Calculated properties

formula; symmetry; theory; result
K3BiHg2O6; C2/m; r²SCAN; "5d-projected electron count per Hg site in the occupied bands 9.8; DOS-weighted average of E − E_VBM over occupied Hg 5d states -5.54 eV; 2p-projected electron count per O site in the occupied bands 5.1; DOS-weighted average of E − E_VBM over occupied O 2p states -1.84 eV"
kesterite-type SnCoCu2Se4; -; r²SCAN; "3d-projected electron count per Cu site in the occupied bands 9.8; DOS-weighted average of E − E_VBM over occupied Cu 3d states -2.00 eV; 3d-projected electron count per Co site in the occupied bands 7.5; DOS-weighted average of E − E_VBM over occupied Co 3d states -2.78 eV; 5s-projected electron count per Sn site in the occupied bands 1.4; DOS-weighted average of E − E_VBM over occupied Sn 5s states -8.32 eV"
PtCoMo3N; P2_13; r²SCAN; "2p-projected electron count per N site in the occupied bands 4.0; mean energy of the filled nitrogen 2p states measured from the Fermi level -6.31 eV"
Hg2AsF6; C2/m; r2SCAN+rVV10; "5d-projected electron count per Hg site in the occupied bands 10; mean energy of the filled mercury 5d states measured from the Fermi level -5.90 eV; 4s-projected electron count per As site in the occupied bands 0.6; mean energy of the filled arsenic 4s states measured from the Fermi level -11.96 eV; 4p-projected electron count per As site in the occupied bands 0.9; mean energy of the filled arsenic 4p states measured from the Fermi level -8.19 eV"
K3Ge2I7; I4/mmm; r2SCAN+rVV10; "3p-projected electron count per K site in the occupied bands 6.0; DOS-weighted average of E − E_VBM over occupied K 3p states -14.40 eV; 4s-projected electron count per Ge site in the occupied bands 1.9; DOS-weighted average of E − E_VBM over occupied Ge 4s states -7.27 eV; 4p-projected electron count per Ge site in the occupied bands 2.0; 5p-projected electron count per I site in the occupied bands 5.4"
Cd2Ca2Sb3; C2/m; r2SCAN+rVV10; "4d-projected electron count per Cd site in the occupied bands 10; DOS-weighted average of E − E_VBM over occupied Cd 4d states -9.33 eV; 5s-projected electron count per Sb site in the occupied bands 1.8; DOS-weighted average of E − E_VBM over occupied Sb 5s states -9.45 eV; 5p-projected electron count per Sb site in the occupied bands 4.6; DOS-weighted average of E − E_VBM over occupied Sb 5p states -2.48 eV"
Au3In2Bi; Cmcm; r²SCAN; "5d-projected electron count per Au site in the occupied bands 9.6; mean energy of the filled gold 5d states measured from the Fermi level -4.89 eV; 5s-projected electron count per In site in the occupied bands 1.4; mean energy of the filled indium 5s states measured from the Fermi level -5.31 eV; 5p-projected electron count per In site in the occupied bands 2.0; mean energy of the filled indium 5p states measured from the Fermi level -3.44 eV"
GaPt3Sr3; C2/m; r²SCAN; "5d-projected electron count per Pt site in the occupied bands 9.4; mean energy of the filled platinum 5d states measured from the Fermi level -2.91 eV; 4s-projected electron count per Ga site in the occupied bands 1.5; mean energy of the filled gallium 4s states measured from the Fermi level -6.41 eV; 4p-projected electron count per Ga site in the occupied bands 2.2; mean energy of the filled gallium 4p states measured from the Fermi level -3.26 eV"
C38H32As2; C2; r2SCAN+rVV10; "2p-projected electron count per C site in the occupied bands 3.1; DOS-weighted average of E − E_VBM over occupied C 2p states -4.93 eV; 1s-projected electron count per H site in the occupied bands 0.7; DOS-weighted average of E − E_VBM over occupied H 1s states -5.56 eV; 4s-projected electron count per As site in the occupied bands 1.5; DOS-weighted average of E − E_VBM over occupied As 4s states -8.81 eV"
CaPtAl4Ge2; R-3m; r²SCAN; "4p-projected electron count per Ge site in the occupied bands 3.5; mean energy of the filled germanium 4p states measured from the Fermi level -2.39 eV"
Mg8La5Ge8; C2/m; r²SCAN; "4p-projected electron count per Ge site in the occupied bands 3.7; mean energy of the filled germanium 4p states measured from the Fermi level -2.44 eV"
PtCeSr2O6; C2/m; r²SCAN; "2p-projected electron count per O site in the occupied bands 4.9; DOS-weighted average of E − E_VBM over occupied O 2p states -2.86 eV"